At the rigid-ion Morse (force field) level, monoclinic ZrTi₃O₈ (P2/m) shows a conventional cell volume of 132.5 Å³ and a number of formula units Z of 1. According to r²SCAN, Cs2BaCdAs2 (Pccm) has a unit cell volume of 458.4 Å³ and a number of atoms in the cell of 12. According to r2SCAN+D3(BJ)-ATM, tetragonal Au₃GaTe₄ (I4̄2m) has a cell volume (Z = 2) of 473.1 Å³ and a volume per atom of 29.57 Å³. At the r²SCAN level, hexagonal CeNiSb (P6₃/mmc) shows a cell volume V (6 atoms) of 137.8 Å³. At the GGA-PBE level, B2 CoFe shows a volume of the conventional unit cell (Z = 1) of 23.03 Å³ and a volume per atom of 11.51 Å³. According to GGA-PBEsol, tetragonal Zn₂Hg₃Te₅ (I4̄m2) has a unit-cell volume of 634.5 Å³, a number of formula units Z of 2 and a volume per atom of 31.72 Å³. According to r²SCAN, tetragonal Co₄CdIn₃ (P4/mmm) has a unit cell volume (8 atoms) of 117.0 Å³. At the r²SCAN level, tetragonal MnAlSi (P4/nmm) shows a unit cell volume (6 atoms) of 83.58 Å³ and a volume per atom of 13.93 Å³. At the PET-OMat-S+D3(BJ) (machine-learned potential) level, tetragonal BeO (beryllium monoxide) (I4/m) shows a cell volume of 128.2 Å³ and a number of formula units Z of 8. According to r2SCAN+U, Li2NiAuO4 (I4/mmm) has a cell volume V (Z = 2) of 148.6 Å³. At the HSE03 level, orthorhombic ordered Ga₀.₂₅In₀.₇₅N (Pmn2₁) shows a unit cell volume (16 atoms) of 229.7 Å³. According to rSCAN, tetragonal Sc₂O₂S (scandium oxysulphide) (I4/mmm) has a unit cell volume of 140.1 Å³ and a number of atoms in the cell of 10. At the r²SCAN level, hexagonal CsZnF₃ (cesium trifluorozincate) (P6₃/mmc) shows a unit cell volume (Z = 2) of 179.4 Å³. According to HSE, Ba2BiSbO6 (R-3) has a volume of the conventional unit cell (hexagonal axes) of 468.9 Å³ and a number of atoms in the cell of 30. According to HSE, monoclinic BeZnPbTe₃ (Cc) has a unit cell volume (Z = 4) of 726.5 Å³ and a volume per atom of 30.27 Å³. According to DFT-LDA, rhombohedral BiGaSnTe (R3m) has a conventional cell volume (hexagonal axes) of 392.3 Å³, a number of formula units Z of 3 and a volume per atom of 32.69 Å³. At the vdW-DF3-opt2 level, Nb2CSe2 (P-3m1) shows a conventional cell volume of 85.55 Å³ and a number of formula units Z of 1. At the r2SCANh level, monoclinic ordered K₀.₈₇₅Na₀.₁₂₅NbO₂F₂ (Pm) shows a volume of the conventional unit cell (48 atoms) of 729.1 Å³ and a volume per atom of 15.19 Å³. According to r2SCANh, tetragonal TiRuO₄ (I4₁md) has a conventional cell volume of 250.8 Å³ and a number of formula units Z of 4. According to r²SCAN, monoclinic ZrW₂MoC₄ (C2/m) has a unit cell volume of 176.4 Å³ and a number of atoms in the cell of 16. According to TM, rhombohedral Ti₂GaN (R3̄m) has a volume of the conventional unit cell (hexagonal axes, 12 atoms) of 154.3 Å³ and a volume per atom of 12.86 Å³. At the r2SCAN+U+rVV10 level, rhombohedral MnBO₃ (R3̄) shows a unit cell volume (hexagonal axes) of 272.1 Å³, a number of formula units Z of 6 and a volume per atom of 9.070 Å³. At the r2SCAN+D3(BJ) level, rhombohedral Sc₂YAl₂N₅ (R3m) shows a unit cell volume (hexagonal axes, 30 atoms) of 319.2 Å³ and a volume per atom of 10.64 Å³. At the SevenNet-0 (machine-learned potential) level, monoclinic Ti₂Ta₃ (C2/m) shows a unit-cell volume (10 atoms) of 178.6 Å³.